Simulation summary

formula & symmetry & theory & energy above the convex hull [meV/atom] & atomization energy per atom [eV per atom] & DOS at E$_{F}$ [per eV per atom] & bare electronic specific heat coefficient γ [mJ/(mol K²)] & density [g/cc] \\
\hline
Zr$_{3}$Cu$_{2}$Zn & Cmmm, orthorhombic & DFT (r2SCAN) & 48 & 4.56 & 0.65 & 9.24 & 7.28 \\